{"formula": "TlLiGeF6", "sg": "P312", "xc": "DFT (LDA)", "volume of the conventional unit cell (9 atoms) [Å³]": 129.7}
{"formula": "Y4GeAs2S", "sg": "P2/m", "xc": "DFT (r2SCAN)", "volume of the conventional unit cell [Å³]": 193.0, "number of formula units Z": 1}
{"formula": "barium metagermanate", "sg": "R-3", "xc": "PET-MAD-S 1.6 (machine-learned potential)", "volume of the conventional unit cell (hexagonal axes) [Å³]": 423.2, "number of formula units Z": 6}
{"formula": "Cu2SrSb2", "sg": "P-3m1", "xc": "DFT (r2SCAN)", "volume of the conventional unit cell (Z = 1) [Å³]": 123.6}
{"formula": "Cd2ZnF2Br4", "sg": "I4/mmm", "xc": "DFT (LDA)", "volume of the conventional unit cell (Z = 2) [Å³]": 514.2}
{"formula": "CuKSe", "sg": "P63/mmc", "xc": "hybrid DFT (HSE06)", "volume of the conventional unit cell [Å³]": 148.0, "number of atoms in the cell": 6}
{"formula": "Cu2MgSiSe3S", "sg": "Pmn21", "xc": "r²SCAN+rVV10", "volume of the conventional unit cell (16 atoms) [Å³]": 333.4}
{"formula": "TaW", "sg": "Pm-3m", "xc": "DFT (r2SCAN)", "volume of the conventional unit cell [Å³]": 33.60, "number of formula units Z": 1}
{"formula": "TiLa2O5", "sg": "C2/c", "xc": "hybrid DFT (HSE06)", "volume of the conventional unit cell (Z = 8) [Å³]": 1075, "volume per atom [Å³]": 16.79}
{"formula": "SrAgF6", "sg": "R-3m", "xc": "DFT (r2SCAN)", "volume of the conventional unit cell (hexagonal axes) [Å³]": 321.1, "number of formula units Z": 3}
{"formula": "rock-salt strontium monotelluride", "sg": "Fm-3m", "xc": "r²SCAN+rVV10", "volume of the conventional unit cell (8 atoms) [Å³]": 296.2, "volume per atom [Å³]": 37.03}
{"formula": "V2ZnBa2O8", "sg": "P21/c", "xc": "DFT (LDA)", "volume of the conventional unit cell (52 atoms) [Å³]": 741.5, "volume per atom [Å³]": 14.26}
{"formula": "Al4RuPt2", "sg": "R3m", "xc": "DFT-PBEsol", "volume of the conventional unit cell (hexagonal axes) [Å³]": 312.1, "number of formula units Z": 3}
{"formula": "CdMg26Se27", "sg": "Fm-3m", "xc": "B3LYP", "volume of the conventional unit cell [Å³]": 4586, "number of atoms in the cell": 216}
{"formula": "C10H12S4", "sg": "P-1", "xc": "r²SCAN+rVV10", "volume of the conventional unit cell [Å³]": 273.5, "number of atoms in the cell": 26}
{"formula": "Zn36Nd6Ba11Na", "sg": "Imm2", "xc": "DFT (r2SCAN)", "volume of the conventional unit cell [Å³]": 2687, "number of atoms in the cell": 108}
{"formula": "Zr3TiO8", "sg": "Pm-3m", "xc": "SevenNet-l3i5 (machine-learned potential)", "volume of the conventional unit cell [Å³]": 130.9, "number of atoms in the cell": 12}
{"formula": "Sn2AuNi2Pd", "sg": "Cmmm", "xc": "MACE-MPA-0 (machine-learned potential)", "volume of the conventional unit cell [Å³]": 219.7, "number of formula units Z": 2, "volume per atom [Å³]": 18.31}
{"formula": "barium sulphite", "sg": "P21/m", "xc": "SevenNet-0 (machine-learned potential)", "volume of the conventional unit cell (Z = 2) [Å³]": 171.3, "volume per atom [Å³]": 17.13}
{"formula": "AlIn7P8", "sg": "R3m", "xc": "PET-MAD-S 1.6+D3(BJ) (machine-learned potential)", "volume of the conventional unit cell (hexagonal axes) [Å³]": 1185, "number of formula units Z": 3}
{"formula": "AuAg3In2", "sg": "Pm", "xc": "hybrid DFT (HSE06)", "volume of the conventional unit cell (Z = 1) [Å³]": 115.9, "volume per atom [Å³]": 19.31}
{"formula": "Hg4SSeTe2", "sg": "P-4m2", "xc": "DFT-PBEsol", "volume of the conventional unit cell [Å³]": 246.4, "number of formula units Z": 1, "volume per atom [Å³]": 30.81}
{"formula": "SbB2N3", "sg": "Cmc21", "xc": "SevenNet-l3i5 (machine-learned potential)", "volume of the conventional unit cell (Z = 4) [Å³]": 237.6}
{"formula": "indium(III) antimonide", "xc": "DFT-PBEsol", "volume of the conventional unit cell [Å³]": 277.6, "number of atoms in the cell": 8, "volume per atom [Å³]": 34.70}